orthorhombic BaGeO3, Sb_Ge center | DD-RSH-CAM | (+/0) charge transition level above the VBM: 5.36 eV | (+/0) charge transition level below the CBM: 2.27 eV | (0/−) charge transition level above the VBM: 5.52 eV | (0/−) charge transition level below the CBM: 2.10 eV
Fe2CoAl intermetallic in #216, (110) surface plane, film thickness 8.0 Å | r²SCAN | average DOS within approximately ±0.2 eV of the Fermi level: 0.655 states/eV per atom | near-EF spin polarization: -43.33 % | maximum atom-resolved spin moment: 2.925 Bohr magnetons